Calculated properties

- SrZr4(AsO4)6 in No. 148: DFT (r2SCAN) Sr root mean square displacement (1D RMSD) at 298 K 0.168 Å, Zr root mean square displacement (1D RMSD) at 298 K 0.077 Å, As root mean square displacement (1D RMSD) at 298 K 0.083 Å, O root mean square displacement (1D RMSD) at 298 K 0.130 Å
- K2NaGaP2 in Ibam: r2SCAN+rVV10 K root mean square displacement (1D RMSD) at 298 K 0.147 Å, Na root mean square displacement (1D RMSD) at 298 K 0.128 Å, Ga root mean square displacement (1D RMSD) at 298 K 0.100 Å, P root mean square displacement (1D RMSD) at 298 K 0.106 Å
- NiAs-type TiS: DFT (r2SCAN) Ti root mean square displacement (1D RMSD) at 298 K 0.071 Å, S root mean square displacement (1D RMSD) at 298 K 0.064 Å
- CsBiZnTe3 in No. 63: r2SCAN+rVV10 Cs root mean square displacement (1D RMSD) at 298 K 0.161 Å, Bi root mean square displacement (1D RMSD) at 298 K 0.128 Å, Zn root mean square displacement (1D RMSD) at 298 K 0.131 Å, Te root mean square displacement (1D RMSD) at 298 K 0.118 Å
- CaCu5-type YFe5 in P6/mmm: DFT (r2SCAN) Y root mean square displacement (1D RMSD) at 298 K 0.078 Å, Fe root mean square displacement (1D RMSD) at 298 K 0.080 Å
- DyZnPO in No. 166: DFT (r2SCAN) Dy root mean square displacement (1D RMSD) at 298 K 0.067 Å, Zn root mean square displacement (1D RMSD) at 298 K 0.091 Å, P root mean square displacement (1D RMSD) at 298 K 0.076 Å, O root mean square displacement (1D RMSD) at 298 K 0.077 Å
- EuAl2Cl8 in No. 13: r2SCAN+rVV10 Eu root mean square displacement (1D RMSD) at 298 K 0.160 Å, Al root mean square displacement (1D RMSD) at 298 K 0.154 Å, Cl root mean square displacement (1D RMSD) at 298 K 0.180 Å
- YCuS2 in P2/m: DFT (r2SCAN) Y root mean square displacement (1D RMSD) at 298 K 0.084 Å, Cu root mean square displacement (1D RMSD) at 298 K 0.119 Å, S root mean square displacement (1D RMSD) at 298 K 0.085 Å
- RbAuTe in Pmma: r2SCAN+rVV10 Rb root mean square displacement (1D RMSD) at 298 K 0.170 Å, Au root mean square displacement (1D RMSD) at 298 K 0.149 Å, Te root mean square displacement (1D RMSD) at 298 K 0.147 Å
- SrV2O6 in No. 62: DFT (r2SCAN) Sr root mean square displacement (1D RMSD) at 298 K 0.088 Å, V root mean square displacement (1D RMSD) at 298 K 0.072 Å, O root mean square displacement (1D RMSD) at 298 K 0.094 Å
- ilmenite-type MgMnO3: r2SCAN+U Mg root mean square displacement (1D RMSD) at 298 K 0.068 Å, Mn root mean square displacement (1D RMSD) at 298 K 0.052 Å, O root mean square displacement (1D RMSD) at 298 K 0.066 Å
- Al2(SeO3)3 in No. 176: DFT (r2SCAN) Al root mean square displacement (1D RMSD) at 298 K 0.088 Å, Se root mean square displacement (1D RMSD) at 298 K 0.082 Å, O root mean square displacement (1D RMSD) at 298 K 0.103 Å
- Ba3P4O13 in No. 2: DFT (r2SCAN) Ba root mean square displacement (1D RMSD) at 298 K 0.106 Å, P root mean square displacement (1D RMSD) at 298 K 0.091 Å, O root mean square displacement (1D RMSD) at 298 K 0.125 Å
- FeB-type ZrSi: DFT (r2SCAN) Zr root mean square displacement (1D RMSD) at 298 K 0.058 Å, Si root mean square displacement (1D RMSD) at 298 K 0.064 Å
- Cs4Mg3H10 in No. 64: DFT (r2SCAN) Cs root mean square displacement (1D RMSD) at 298 K 0.144 Å, Mg root mean square displacement (1D RMSD) at 298 K 0.117 Å, H root mean square displacement (1D RMSD) at 298 K 0.181 Å
- Li3CrO4 in No. 19: r2SCAN+U Li root mean square displacement (1D RMSD) at 298 K 0.116 Å, Cr root mean square displacement (1D RMSD) at 298 K 0.079 Å, O root mean square displacement (1D RMSD) at 298 K 0.100 Å